Simulation summary

| Formula | Symmetry | Method | Remark | Result |
|---|---|---|---|---|
| KSc8B12 | Pmma, #51 | r2SCAN+rVV10 | - | unit cell volume 607.3 Å³; number of formula units Z 2 |
| C7H14O6P2 | C2/c | r2SCAN+rVV10 | - | unit cell volume 1049 Å³; number of atoms in the cell 116 |
| ZnAl5O8 | F-43m, #216 | r²SCAN | - | unit cell volume 535.9 Å³; number of atoms in the cell 56 |
| ScHf2Pb2N2 | P2/m, #10 | r²SCAN | - | unit cell volume (Z = 2) 260.8 Å³; volume per atom 18.63 Å³ |
| Zr2Ga | P-62m, #189 | r²SCAN | - | unit cell volume (Z = 3) 186.2 Å³; volume per atom 20.69 Å³ |
| ilmenite NiTiO3 | R-3 | rigid-ion Morse (force field) | not the ground state | unit cell volume (hexagonal axes) 311.8 Å³; number of formula units Z 6 |
| In4NSb2As | Cm, #8 | LDA | - | unit cell volume (Z = 2) 425.5 Å³; volume per atom 26.59 Å³ |
| NaCl-type sodium bromide | - | r2SCAN+SOC | - | unit cell volume 208.8 Å³; number of formula units Z 4; volume per atom 26.10 Å³ |
| CaMgC3P | R-3m, #166 | r2SCAN+rVV10 | - | unit cell volume (hexagonal axes, 36 atoms) 535.3 Å³ |
| Ta4GeC3 | P-43m, #215 | PBE | - | unit cell volume 131.0 Å³; number of atoms in the cell 8 |
| InGa5PSb5 | P3m1, #156 | PBEsol | - | unit cell volume (12 atoms) 336.2 Å³ |
| UNi2Al3 | P6/mmm, #191 | rMS-RPBEl | not the ground state | unit cell volume 92.60 Å³; number of formula units Z 1 |
| LiBa3 | Pm-3m, #221 | r²SCAN | - | unit cell volume (4 atoms) 222.6 Å³; volume per atom 55.64 Å³ |
| BiSF | Pnma, #62 | PET-MAD-S 1.6+D3(BJ) (machine-learned potential) | - | unit cell volume 224.6 Å³; number of formula units Z 4 |
| R8 germanium | - | r²SCAN | - | unit cell volume (hexagonal axes) 501.8 Å³; number of atoms in the cell 24 |
| PNBr2 | Cmc21 | rev-vdW-DF2 | - | unit cell volume 440.0 Å³; number of formula units Z 4 |
| MnCoZn2 | I4/mmm, #139 | PBEsol | - | unit cell volume 97.93 Å³; number of formula units Z 2 |
| Cu2ZrTeI4 | I4, #79 | PBEsol | - | unit cell volume (16 atoms) 479.4 Å³ |
| Li2YScC2 | R3m, #160 | r²SCAN | - | unit cell volume (hexagonal axes) 249.8 Å³; number of atoms in the cell 18 |
| Cs2PtCl4F | P4/mmm | r2SCAN+rVV10 | - | unit cell volume (16 atoms) 486.6 Å³ |
| Co2F7 | Cm | r2SCAN+U | - | unit cell volume (Z = 2) 257.9 Å³; volume per atom 14.33 Å³ |
| Bi2InSe4Cl | R3m, #160 | r2SCAN+rVV10 | - | unit cell volume (hexagonal axes) 675.1 Å³; number of atoms in the cell 24 |
| GeSi4C5 | P3m1, #156 | PET-OMat-S (machine-learned potential) | - | unit cell volume 108.2 Å³; number of formula units Z 1 |
| Ti4GeN3 | R-3m, #166 | PBEsol | - | unit cell volume (hexagonal axes) 263.3 Å³; number of formula units Z 3 |
| Sn3GeSe4 | Cm, #8 | rev-vdW-DF2 | - | unit cell volume 434.0 Å³; number of atoms in the cell 16 |
| CrB-type yttrium monosilicide | - | r²SCAN | - | unit cell volume 173.8 Å³; number of formula units Z 4 |
| Nb8Re | I4/mmm, #139 | SCAN+rVV10 | - | unit cell volume 310.8 Å³; number of formula units Z 2 |
| wurtzite boron nitride | - | SCAN | - | unit cell volume 23.48 Å³; number of formula units Z 2 |
| Rb3GdF6 | P21/c, #14 | r2SCAN+rVV10 | - | unit cell volume 414.0 Å³; number of atoms in the cell 20 |
| elemental silicon-I | - | LDA | - | unit cell volume (8 atoms) 158.0 Å³ |
| Ta4Mo8Ga3AlB16 | Pmmm, #47 | r²SCAN | - | unit cell volume (32 atoms) 330.2 Å³ |
| ScAl6BSb8 | P3m1, #156 | PBEsol | - | unit cell volume 454.0 Å³; number of formula units Z 1 |